First-principles data

UAg2Tl2Se4 (C2/m), (010) surface, 4.2 Å film by r²SCAN => surface ionization potential 5.4 eV
MoCa6O8(001) surface (I4/mmm, no. 139), Ca2MoO4-terminated, with O beneath, from the bulk band edges by r²SCAN+U => surface ionization potential 3.2 eV
CaSr4O5(001) surface (I4/m, no. 87), 10.1 Å thick film by r²SCAN => surface ionization potential 3.8 eV
In3S4(111) surface (Fd-3m, no. 227) by r²SCAN+rVV10 => surface ionization potential 5.5 eV
Rb2NaMnO4 (P21/m), (100) surface, ending in Na over 2 O, from the bulk band edges by r²SCAN+U => surface ionization potential 3.6 eV
MnSrBaSe3(101) surface (Pnma, no. 62), Mn-terminated, with 3 Se beneath, from the bulk band edges by r²SCAN+rVV10 => surface ionization potential 5.0 eV
ZnMg8N6(11-20) surface (P6_3/mcm, no. 193), Mg6N3-terminated, with Mg4Zn2N6 beneath, from the bulk band edges by HSE06 => surface ionization potential 4.5 eV
Ca2In2S5, sheet by TASK => ionization potential 6.0 eV